First-principles data

At the r²SCAN+rVV10 level, melt-quenched amorphous Sn0.72Ga0.28O1.86 (remark: a learned potential made the glass) shows a glass-limit thermal conductivity at room temperature from Cahill's formula of 0.99 W/m·K, a κ_min (Cahill-Pohl, high-T limit) of 1.1 W/m·K, a speed of sound (longitudinal) of 5.44 km/s and a transverse sound speed cT of 2.76 km/s. At the r²SCAN+rVV10 level, melt-quenched amorphous Se0.42Ge0.34Ga0.24 (remark: a learned potential made the glass; its conductivities tend to be high) shows a glass-limit thermal conductivity at room temperature from Cahill's formula of 0.47 W/m·K, a κ_min (Cahill-Pohl, high-T limit) of 0.49 W/m·K, a speed of sound (longitudinal) of 3.50 km/s and a transverse sound speed cT of 1.99 km/s. According to r²SCAN+rVV10, melt-quenched amorphous S0.49Sb0.26Ge0.2Se0.05 (remark: a learned potential made the glass; its conductivities tend to be high) has a glass-limit thermal conductivity at room temperature from Cahill's formula of 0.33 W/m·K, a κ_min (Cahill-Pohl, high-T limit) of 0.34 W/m·K, a speed of sound (longitudinal) of 2.67 km/s and a transverse sound speed cT of 1.47 km/s. At the r²SCAN+rVV10 level, amorphous Sn13Sb6Ge5Se76 (remark: a learned potential made the glass; its conductivities tend to be high) shows a glass-limit thermal conductivity at room temperature from Cahill's formula of 0.26 W/m·K, a κ_min (Cahill-Pohl, high-T limit) of 0.27 W/m·K, a speed of sound (longitudinal) of 2.24 km/s and a transverse sound speed cT of 1.20 km/s. According to r²SCAN+rVV10, melt-quenched amorphous silicon zirconium oxynitride (Zr/(Si+Zr) = 0.22, N/(N+O) = 0.21) (remark: a learned potential made the glass) has a glass-limit thermal conductivity at room temperature from Cahill's formula of 1.1 W/m·K, a κ_min (Cahill-Pohl, high-T limit) of 1.3 W/m·K, a speed of sound (longitudinal) of 6.20 km/s and a transverse sound speed cT of 3.54 km/s. According to r²SCAN+rVV10, melt-quenched amorphous Si0.67Ba0.33O1.67 (remark: a learned potential made the glass) has a glass-limit thermal conductivity at room temperature from Cahill's formula of 0.79 W/m·K, a κ_min (Cahill-Pohl, high-T limit) of 0.86 W/m·K, a speed of sound (longitudinal) of 4.50 km/s and a transverse sound speed cT of 2.49 km/s. According to r²SCAN+rVV10, melt-quenched amorphous Hf0.49Sc0.35La0.16O1.75 (remark: a learned potential made the glass) has a glass-limit thermal conductivity at room temperature from Cahill's formula of 0.90 W/m·K, a κ_min (Cahill-Pohl, high-T limit) of 1.0 W/m·K, a speed of sound (longitudinal) of 4.90 km/s and a transverse sound speed cT of 2.52 km/s. At the r²SCAN+rVV10 level, melt-quenched amorphous Si0.73La0.27O1.87 (remark: a learned potential made the glass) shows a glass-limit thermal conductivity at room temperature from Cahill's formula of 0.89 W/m·K, a κ_min (Cahill-Pohl, high-T limit) of 0.98 W/m·K, a speed of sound (longitudinal) of 4.91 km/s and a transverse sound speed cT of 2.75 km/s. At the r²SCAN+rVV10 level, melt-quenched amorphous silicon yttrium aluminum oxynitride (Y/(Si+Y+Al) = 0.32, Al/(Si+Y+Al) = 0.28, N/(N+O) = 0.13) (remark: a learned potential made the glass) shows a glass-limit thermal conductivity at room temperature from Cahill's formula of 1.1 W/m·K, a κ_min (Cahill-Pohl, high-T limit) of 1.4 W/m·K, a speed of sound (longitudinal) of 6.44 km/s and a transverse sound speed cT of 3.44 km/s. According to r²SCAN+rVV10, melt-quenched amorphous Ti0.88Sc0.12O1.94 (remark: a learned potential made the glass) has a glass-limit thermal conductivity at room temperature from Cahill's formula of 1.2 W/m·K, a κ_min (Cahill-Pohl, high-T limit) of 1.5 W/m·K, a speed of sound (longitudinal) of 6.59 km/s and a transverse sound speed cT of 3.52 km/s.